First-principles data

## rhombohedral LiYSSe (No. 160)
PBEsol results
unit-cell volume (hexagonal axes, Z = 3): 250.7 Å³

## monoclinic In2AlGa3P4Sb2 (No. 8)
HSE06 results
unit cell volume (Z = 2): 598.3 Å³

## HfTa2CN2 (Immm)
r2SCAN+SOC results
volume of the unit cell (Z = 2): 134.2 Å³

## tetragonal Sc5Zr4 (No. 139)
r²SCAN results
unit-cell volume: 435.6 Å³
number of atoms in the cell: 18

## rhombohedral AlIn2GaO6 (No. 146)
PBE results
unit cell volume (hexagonal axes): 331.2 Å³
number of formula units Z: 3

## orthorhombic CuAuMg6Zn4 (No. 44)
LDA results
unit cell volume (Z = 2): 382.3 Å³

## tetragonal LaAlSi (No. 109)
rev-vdW-DF2 results
cell volume: 274.8 Å³
number of formula units Z: 4

## monoclinic ordered Ge0.5Si0.5O2 (No. 14)
PBEsol results
cell volume V: 96.08 Å³
number of atoms in the cell: 12

## orthorhombic Sn2WMoSe8 (No. 44)
r2SCAN+rVV10 results
volume of the unit cell: 556.2 Å³
number of formula units Z: 2

## Cd3ZnS2Se2 (Cmm2)
r2SCAN+D3(BJ) results
unit cell volume (16 atoms): 399.7 Å³

## rhombohedral Zr2Mo2C3 (No. 166)
PBEsol results
unit-cell volume (hexagonal axes, Z = 3): 266.5 Å³
volume per atom: 12.69 Å³

## LiPdIn2 (Fm-3m)
PET-MAD-S 1.6 (machine-learned potential) results
conventional cell volume (Z = 4): 282.1 Å³

## triclinic C18H15ClF3NO (No. 1)
r2SCAN+D3(BJ) results
volume of the unit cell (Z = 1): 390.7 Å³

## tetragonal Ca2HfSe4 (No. 139)
PBEsol results
unit cell volume: 379.9 Å³
number of formula units Z: 2

## tetragonal K2MnPdF6 (No. 123)
r2SCAN+U results
volume of the conventional unit cell: 153.9 Å³
number of formula units Z: 1

## tetragonal Cd4SSe3 (No. 123)
PET-OMat-S (machine-learned potential) results
unit cell volume: 184.5 Å³
number of formula units Z: 1

## cubic Cu2PdSn (No. 225)
PBEsol results
volume of the unit cell (16 atoms): 231.6 Å³
volume per atom: 14.48 Å³

## Y12Bi3PaO28 (C2/m)
r2SCANh results
unit cell volume: 1218 Å³
number of formula units Z: 2

## orthorhombic BaSrB2F10 (No. 44)
PBEsol results
unit-cell volume: 365.1 Å³
number of formula units Z: 2

## monoclinic Sc4FeIn (No. 15)
r²SCAN results
unit cell volume (Z = 4): 535.0 Å³

## Mo2VSi6 (C222)
r²SCAN results
unit cell volume: 234.9 Å³
number of atoms in the cell: 18

## LaNiO3 (R-3c)
PET-OMat-S (machine-learned potential) results
unit cell volume (hexagonal axes): 351.8 Å³
number of atoms in the cell: 30

## monoclinic RbNaP2O6 (No. 5)
r²SCAN results
unit cell volume: 312.8 Å³
number of formula units Z: 2
volume per atom: 15.64 Å³

## tetragonal Ti4MoNi (No. 123)
vdW-DF3-opt2 results
cell volume V: 90.43 Å³
number of formula units Z: 1
volume per atom: 15.07 Å³

## orthorhombic PbZrSe3 (No. 62)
r²SCAN results
unit cell volume: 530.4 Å³
number of formula units Z: 4

## monoclinic Ru2Ni3PtAl6 (No. 8)
PET-OMat-S (machine-learned potential) results
volume of the conventional unit cell: 312.0 Å³
number of atoms in the cell: 24

## cubic perovskite BaMoO3 (Pm-3m)
PBEsol results
cell volume (5 atoms): 64.53 Å³

## tetragonal GaAl2P2As (No. 119)
PBEsol+D3(BJ) results
conventional cell volume: 249.9 Å³
number of atoms in the cell: 12
volume per atom: 20.82 Å³

## Pt5Sn (C2/m)
HSE06 results
unit cell volume (12 atoms): 190.1 Å³

## orthorhombic KTlAl2F8 (No. 65)
PET-MAD-S 1.6+D3(BJ) (machine-learned potential) results
conventional cell volume (24 atoms): 315.7 Å³

## tetragonal Pd3Cu (No. 139)
PBEsol results
cell volume: 110.7 Å³
number of formula units Z: 2
volume per atom: 13.84 Å³

## orthorhombic strontium lanthanum gallate (No. 19)
r²SCAN results
conventional cell volume (28 atoms): 415.2 Å³